DFT results

Crystal, Space group, Functional, V0 (MLIP-relaxed structure) [Å³ per atom], MLFF-predicted E_form after MLFF relaxation [eV atom⁻¹], "ML-potential decomposition energy (negative if stable, all structures relaxed with the same potential) [meV atom⁻¹]"
BaMo2O6, P-1, "the learned potential PET-MAD, at its own relaxed structure and not DFT's", 17.38, -2.410, 138